Computed values

NiTeF$_{6}$ [R$\bar{3}$] was studied in r2SCAN+U, where its unit-cell volume (hexagonal axes) equals 335.5 Å³ and its number of atoms in the cell equals 24. Within GGA-PBEsol, Np2S5 [P42/nmc] is found to have a unit-cell volume (Z = 2) of 251.9 Å³. Within GFN1-xTB (tight binding), Pb$_{4}$GeSe$_{3}$Te$_{2}$ [R3m] is found to have a unit-cell volume (hexagonal axes, 30 atoms) of 808.6 Å³. Within optB86b-vdW, PbBrCl [Pnma] is found to have a unit-cell volume (12 atoms) of 327.5 Å³. ScTi$_{2}$As [Cmcm] was studied in MACE-MPA-0 (machine-learned potential), where its unit-cell volume (Z = 4) equals 284.8 Å³. Within r2SCAN meta-GGA, HfNb3O6 [R-3] is found to have a unit-cell volume (hexagonal axes) of 833.8 Å³ and a number of formula units Z of 6. Ca$_{2}$GaGeN [P2$_{1}$/m] was studied in r2SCAN meta-GGA, where its unit-cell volume equals 201.8 Å³ and its number of atoms in the cell equals 10. Within MACE-MPA-0 (machine-learned potential), L12 Fe$_{3}$Ga is found to have a unit-cell volume of 49.04 Å³ and a number of formula units Z of 1. Within SevenNet-0 (machine-learned potential), Co$_{4}$PtFe [Pmm2] is found to have a unit-cell volume (Z = 1) of 71.04 Å³ and a volume per atom of 11.84 Å³. HfSi2GeO8 [P-1] was studied in MACE-MPA-0+D3(BJ) (machine-learned potential), where its unit-cell volume equals 111.5 Å³ and its number of formula units Z equals 1. LiSnP [P6$_{3}$mc] was studied in r2SCAN+rVV10, where its unit-cell volume equals 132.4 Å³ and its number of formula units Z equals 2. Within r2SCAN meta-GGA, Zr$_{2}$RhIr$_{3}$Zn$_{2}$ [Pn$\bar{3}$m] is found to have a unit-cell volume of 249.3 Å³, a number of formula units Z of 2 and a volume per atom of 15.58 Å³. Cs$_{3}$As [I4/mcm] was studied in r2SCAN+rVV10, where its unit-cell volume (Z = 4) equals 706.6 Å³. BaAgCuAs$_{2}$ [I$\bar{4}$m2] was studied in r2SCAN meta-GGA, where its unit-cell volume (Z = 2) equals 219.8 Å³. Within BLYP, FeSi-type OsSi is found to have a unit-cell volume (8 atoms) of 117.4 Å³. AgCrS2 [P-3m1] was studied in GGA-PBEsol, where its unit-cell volume equals 65.70 Å³ and its number of formula units Z equals 1. Within GGA-PBEsol, HfTi$_{2}$Cu [P4/mmm] is found to have a unit-cell volume (4 atoms) of 65.79 Å³ and a volume per atom of 16.45 Å³. Within rev-vdW-DF2, TaMoSe4 [P-6m2] is found to have a unit-cell volume of 127.9 Å³ and a number of formula units Z of 1. Within SevenNet-0 (machine-learned potential), Mn$_{2}$Au [I4/mmm] (remark: not the ground state; doubtful: it relaxed to a cell whose proportions differ from the given one's by over 8%) is found to have a unit-cell volume (Z = 2) of 99.28 Å³. Within r2SCAN+D4, clinopyroxene CaMgSi$_{2}$O$_{6}$ is found to have a unit-cell volume of 435.6 Å³ and a number of atoms in the cell of 40. CsRbSeF$_{6}$ [P3m1] was studied in r2SCAN meta-GGA, where its unit-cell volume equals 159.8 Å³ and its number of atoms in the cell equals 9. BaCa$_{4}$Bi$_{2}$O$_{2}$ [Pmm2] was studied in HSE06 hybrid DFT, where its unit-cell volume equals 237.9 Å³ and its number of formula units Z equals 1. NaMg6Hf11Cd3ZnB30 [P31m] was studied in r2SCAN meta-GGA, where its unit-cell volume equals 643.2 Å³ and its number of formula units Z equals 1. Nb$_{2}$CSi [Pmc2$_{1}$] was studied in r2SCAN meta-GGA, where its unit-cell volume equals 113.7 Å³, its number of formula units Z equals 2 and its volume per atom equals 14.22 Å³.